Within r2SCAN+rVV10, Se-Sb-Te-Ge glass (11 at.% Sb, 10 at.% Te and 6 at.% Ge, balance Se) (remark: a learned potential made the glass) is found to have a density of 4.684 g/cm³, a Young's modulus of 14.741 GPa, a mean coordination of 2.304, a mean bond length of 2.495 Å and a formation energy of -0.029 eV/atom. BiAl2S4 (#126) was studied in r2SCAN, where its formation energy equals -1.03 eV per atom. Within r2SCAN+rVV10, TaWTe4 (#8) is found to have a mean interband ε2 from 800 to 2500 nm of 16. Within r2SCAN+U+rVV10, Rb2AgVBr6 (#12) is found to have a Curie Weiss temperature of -0.93 K. MgPt2Si (#63) was studied in r2SCAN, where its shear modulus equals 59.5 GPa, its Young's modulus equals 159 GPa, its Poisson ratio equals 0.33, its density equals 11.9 g/cm³, its hydrostatic bulk modulus equals 151 GPa and its universal anisotropy index equals 1.1. Within HISS, La2W4Pb3SiC2 (#107) is found to have a volume of 19.1 Å³ per atom. Within r2SCAN, a (0 0 1) slab of AuCuIn (#139) (slab thickness = 20.4 Å) is found to have a surface energy of 0.76 J/m². Within HSE06 + SOC, conduction-band electrons in Rb2LaNb2O7Cl (#123) is found to have a highest power factor over relaxation time (300 K) of 5.9 ×10¹⁰ W/(m K² s), a highest power factor over relaxation time (600 K) of 14 ×10¹⁰ W/(m K² s) and a highest power factor over relaxation time (900 K) of 21 ×10¹⁰ W/(m K² s). A (0 1 0) slab of ordered Cd0.25Zn0.75S (#8) (slab thickness = 5.8 Å) was studied in r2SCAN+SOC (remark: doubtful: it includes the strain energy of another functional's geometry), where its surface energy equals 0.48 J/m². Li3RhPa2Se6 (#12) was studied in HSE06, where its sizes of the largest moments within atomic spheres (Pa) equals 0.90 μB. NaNbO2 (#187) was studied in HISS+SOC (remark: without LO-TO splitting), where its highest zone-center phonon equals 668 cm⁻¹. The point defect Al_i in B1 AlN was studied in HSE06, where its transition level above valence band (+3/+2) equals 3.01 eV, its transition level below conduction band (+3/+2) equals 3.05 eV, its transition level above valence band (+2/+1) equals 3.82 eV, its transition level below conduction band (+2/+1) equals 2.24 eV, its transition level above valence band (+1/-1) equals 5.00 eV and its transition level below conduction band (+1/-1) equals 1.06 eV. The Sc 2p core level of perovskite LaScO3 (reference: scandium, in space group 194) was studied in r2SCAN, where its binding energy from the valence band top equals 397.96 eV, its binding energy shift equals -0.34 eV, its initial state part of the shift equals -2.95 eV and its screening part of the shift equals 2.61 eV. Within r2SCAN, TiTaP (#62) is found to have a quadrupole coupling size (Ta) of 818 MHz, a highest NQR line (Ta) of 173 MHz, a field gradient Vzz (P) of 3.08 ×10²¹ V/m² and a field gradient's asymmetry (P) of 0.09. Within r2SCAN+rVV10, Cu(111)/BaZrO3(100) (remark: this method failed a lab check: work of separation) is found to have a work of separation of 1.05 J/m². Cs2PaF7 (#15) was studied in r2SCAN, where its bulk over shear modulus equals 2.57, its longitudinal sound speed equals 3.06 km/s, its transverse sound speed equals 1.55 km/s, its mean sound speed equals 1.74 km/s, its Debye temperature equals 196 K and its minimum lattice thermal conductivity equals 0.49 W/(m K). Within r2SCAN with HSE06 band edges, the point defect H_i in La2Ti2O7 (#4) (under the most favorable growth conditions for the defect) (remark: further charges may be stable) is found to have a formation energy with Fermi level at valence band top (charge +1) of -2.22 eV and a formation energy with Fermi level at valence band top (charge -1) of 5.78 eV. Within PBEsol, pyrite-type MgO2 is found to have a lowest optical phonon at the zone centre (negative if imaginary) of 216.1 cm⁻¹. CdZnTiO4 (#63) was studied in r2SCAN, where its electron mass (along c) equals 0.56 m_e, its electron mass (along a) equals 0.65 m_e and its electron mass (along b) equals 0.71 m_e. Within HSE06, a (10-10) slab of NaIrS2 (#164) (slab thickness = 12.6 Å) is found to have a theoretical smallest direct gap of 1.307 eV. K4ScPu3O12 (#229) was studied in HSE06, where its theoretical band gap equals 1.78 eV. Within rev-vdW-DF2, GeC2O4 (#15) is found to have a theoretical band gap of 2.59 eV. Sc6NiGa5 (#65) was studied in r2SCAN, where its magnetisation equals 0.062 T and its spin polarisation at Fermi level equals 8 %. LuNiGa (#62) was studied in r2SCAN, where its states at the Fermi level equals 0.55 per eV per atom.